Calculated properties

When smithsonite (ZnCO3) (R-3c) is calculated with r2SCAN, averaged at 300 K, the mean hole mass is 1.82 mₑ.